Be₂PtTi₂ [P4/mbm, no. 127]
functional: r2SCAN
cell volume: 126.4 Å³
number of formula units Z: 2

B32 InNa
functional: r2SCAN
cell volume (16 atoms): 394.1 Å³

CaCd₃O₂S₂ [Pmm2, no. 25]
functional: r2SCAN
cell volume (Z = 1): 143.3 Å³

N₈Si₅Sr₂ [Pmn2₁, no. 31]
functional: r2SCANh
cell volume (Z = 2): 361.8 Å³

B₆P [R3̄m, no. 166]
functional: PBEsol+D3(BJ)
cell volume (hexagonal axes, 42 atoms): 357.8 Å³

AlGaO₁₂Sc₂W₂ [P3̄, no. 147]
functional: N12
cell volume: 187.7 Å³
number of formula units Z: 1

NiP₂Zr [P4/nmm, no. 129]
functional: r2SCAN
cell volume (8 atoms): 115.8 Å³

CdMg₃Se₄ [Cmmm, no. 65]
functional: HSE06
cell volume: 337.0 Å³
number of formula units Z: 2

SrCa3O4 [Pm-3m]
functional: r2SCAN
cell volume (8 atoms): 117.7 Å³

FeTi₃ [C2/m, no. 12]
functional: r2SCAN
cell volume: 118.8 Å³
number of atoms in the cell: 8

M'-LuO₄Ta
functional: r2SCAN+U
cell volume (12 atoms): 142.7 Å³

Bi₂Cs₂Ga₂O [C2/m, no. 12]
functional: HSE06
cell volume (14 atoms): 458.4 Å³
volume per atom: 32.74 Å³